First-principles data

At the HSEsol level, Li3BaMg2Sb3 (P-4m2) shows a cell volume (9 atoms) of 221.0 Å³.
According to PET-OMat-S (machine-learned potential), Pd3Ni3GeSi2 (Pm) has a cell volume of 118.7 Å³ and a number of atoms in the cell of 9.
At the r²SCAN level, MgHgZn2Se2S2 (Cm) shows a cell volume of 375.4 Å³, a number of formula units Z of 2 and a volume per atom of 23.46 Å³.
According to BEEF-vdW, HfTa4MoSi4 (P4/m) has a cell volume (Z = 1) of 159.2 Å³ and a volume per atom of 15.92 Å³.
At the GFN1-xTB (tight binding) level, B2NAs (P-3m1) (remark: doubtful: it relaxed to a cell whose proportions differ from the given one's by over 8%) shows a cell volume of 84.81 Å³ and a number of formula units Z of 2.
At the GFN1-xTB (tight binding) level, SnSiGe2 (Cm) shows a cell volume of 403.8 Å³ and a number of formula units Z of 4.
According to r2SCAN+rVV10, Hg2Ir2O7 (Fd-3m) has a cell volume (88 atoms) of 1053 Å³.
According to r²SCAN, Ba3(AsO4)2 (barium orthoarsenate) (R-3m) has a cell volume (hexagonal axes) of 616.6 Å³ and a number of atoms in the cell of 39.
At the r²SCAN level, RbSnTe2S (P-1) shows a cell volume of 375.2 Å³ and a number of formula units Z of 2.
According to CHGNet 0.3.0 (machine-learned potential), BAl3Sb4 (Pmm2) has a cell volume (8 atoms) of 207.0 Å³ and a volume per atom of 25.87 Å³.
At the GGA-PBEsol level, BaSrCa2Zn4Sn4 (C2/m) shows a cell volume (24 atoms) of 618.2 Å³.
According to r²SCAN, Na4HgP2 (R-3m) has a cell volume (hexagonal axes, 21 atoms) of 546.0 Å³ and a volume per atom of 26.00 Å³.
According to r2SCAN+rVV10, Nb3TeI7 (P3m1) has a cell volume of 354.1 Å³ and a number of formula units Z of 1.
According to HSE, Ni2AuCuIn2 (P-6m2) has a cell volume of 94.21 Å³, a number of formula units Z of 1 and a volume per atom of 15.70 Å³.
At the TM level, Cs4Au2BiP (Amm2) shows a cell volume (16 atoms) of 603.6 Å³.
At the r2SCAN+rVV10 level, Hg3As4O12Br2 (P-1) shows a cell volume (Z = 1) of 327.6 Å³.
According to r²SCAN, Y3Ni2Rh2Pb13 (P4232) has a cell volume (40 atoms) of 992.8 Å³.
According to DFT-LDA, Al3P2As (Imm2) has a cell volume of 249.8 Å³ and a number of atoms in the cell of 12.
At the MS1 level, BaPd2P2 (I4/mmm) shows a cell volume (Z = 2) of 210.5 Å³.
At the r²SCAN level, MoPt3 (Pm-3m) shows a cell volume (Z = 1) of 61.65 Å³.
According to SG4, TaNi2Si2 (I4/mmm) has a cell volume of 126.0 Å³ and a number of atoms in the cell of 10.
According to GGA-PBEsol, pyrite-type zinc diselenide has a cell volume (12 atoms) of 242.2 Å³.
According to GGA-PBEsol, Cd2HgZn3Te6 (P31m) has a cell volume of 372.6 Å³, a number of formula units Z of 1 and a volume per atom of 31.05 Å³.
According to GGA-PBEsol, YSc2InN4 (I-4m2) has a cell volume (Z = 2) of 196.9 Å³.